Computed values

We ran r²SCAN+rVV10 on MnMoS4 [P2/m] and found that its cell volume V is 114.4 Å³ and its number of atoms in the cell is 6.